DFT results

crystal; symmetry; functional; remark; result
Co1 Fe1 Te4; P2/m; rVV10; -; "volume of the unit cell (Z = 1) 144.9 Å³; volume per atom 24.16 Å³"
Ba2 F2 Te1; I4/mmm; r²SCAN+rVV10; -; "volume of the unit cell 263.8 Å³; number of formula units Z 2"
As1 Cd1 Se1 Y1; R3m; HSE06; -; "volume of the unit cell (hexagonal axes) 379.8 Å³; number of formula units Z 3"
Ag2 In1 Zn1; Fmmm; HSE06; -; volume of the unit cell (Z = 4) 291.7 Å³
C2 Ga2 Nb1 Zr3; P-3m1; PET-OMat-S (machine-learned potential); -; "volume of the unit cell (Z = 2) 263.1 Å³; volume per atom 16.44 Å³"
Mg3 Nb2; R-3m; PBEsol; -; "volume of the unit cell (hexagonal axes, 15 atoms) 291.2 Å³; volume per atom 19.41 Å³"
Ga1 K1 Se4 Zn2; I-4; r²SCAN; -; "volume of the unit cell 427.3 Å³; number of formula units Z 2; volume per atom 26.71 Å³"
Ag1 Ga1 Hg2 Te4; I-42m; r²SCAN+rVV10; -; "volume of the unit cell (16 atoms) 518.1 Å³; volume per atom 32.38 Å³"
Heusler Cu2MnSn; -; r²SCAN; -; "volume of the unit cell 238.4 Å³; number of formula units Z 4"
Ga2 Pd1 Y1; Cmcm; r²SCAN; -; "volume of the unit cell (16 atoms) 293.3 Å³; volume per atom 18.33 Å³"
C2 Mo1 Ta1; P4/mmm; PET-OMat-S (machine-learned potential); -; "volume of the unit cell 43.35 Å³; number of formula units Z 1; volume per atom 10.84 Å³"
ZnTe; F-43m; LDA; -; "volume of the unit cell (8 atoms) 213.1 Å³; volume per atom 26.64 Å³"
V1 W2; I4/mmm; vdW-DF3-opt1; -; "volume of the unit cell 88.62 Å³; number of atoms in the cell 6"
Ge1 Ta1 V1; Imma; r²SCAN; -; volume of the unit cell (12 atoms) 179.9 Å³
As4 Ca1 Co4 La1; P4/mmm; PET-OMat-S (machine-learned potential); -; "volume of the unit cell (10 atoms) 170.1 Å³; volume per atom 17.01 Å³"
Li2PtF6; P-31m; r²SCAN+rVV10; -; "volume of the unit cell 101.5 Å³; number of formula units Z 1; volume per atom 11.28 Å³"
V; Im-3m; vdW-DF3-opt2; -; volume of the unit cell (2 atoms) 26.21 Å³
ScGaN2; R-3m; PBEsol; -; "volume of the unit cell (hexagonal axes) 123.6 Å³; number of formula units Z 3; volume per atom 10.30 Å³"
Al1 In4 P5; R3m; PET-OMat-S (machine-learned potential); -; volume of the unit cell (hexagonal axes, 30 atoms) 757.2 Å³
Al1 As1 In1 Sb1; Pmm2; SevenNet-0+D3(BJ) (machine-learned potential); -; "volume of the unit cell 114.3 Å³; number of formula units Z 1"
Mg1 Rh2 Ta1; Fm-3m; PET-OMat-S (machine-learned potential); -; volume of the unit cell (16 atoms) 249.2 Å³
O4 Pu3 Te1; P4/mmm; r²SCAN; -; volume of the unit cell (8 atoms) 141.0 Å³
Bi1 Pb1 Sb1 Zn1; Cc; HSE06; -; volume of the unit cell (Z = 4) 553.1 Å³
F7 La1 Nb1; C2/c; r²SCAN+rVV10; -; "volume of the unit cell 940.3 Å³; number of atoms in the cell 72; volume per atom 13.06 Å³"
Ga5AlN6; P3m1; GFN1-xTB (tight binding); -; "volume of the unit cell 153.8 Å³; number of atoms in the cell 12; volume per atom 12.82 Å³"
N1 Si1 Ta1 W1; Pmm2; SevenNet-0 (machine-learned potential); doubtful: it relaxed to a cell whose proportions differ from the given one's by over 8%; "volume of the unit cell 54.83 Å³; number of formula units Z 1; volume per atom 13.71 Å³"
Ga4 Mn1 Ni1; P4/mmm; r²SCAN; -; "volume of the unit cell 90.78 Å³; number of atoms in the cell 6; volume per atom 15.13 Å³"
Mn1 Ni1 O4 V1; Imma; r²SCAN+U; -; volume of the unit cell (28 atoms) 303.0 Å³
Fe2 Mn2 Ni3 Pt1; I4mm; PET-OMat-S (machine-learned potential); -; volume of the unit cell (16 atoms) 198.8 Å³
Br1 Cd1 Cu1 O2; Cmcm; r²SCAN+rVV10; -; "volume of the unit cell (Z = 4) 319.8 Å³; volume per atom 15.99 Å³"
RbCu6As2; I4/mmm; r²SCAN; -; volume of the unit cell (Z = 2) 310.7 Å³
Ba3 Mg1 O4; Pm-3m; r²SCAN; -; volume of the unit cell (8 atoms) 153.4 Å³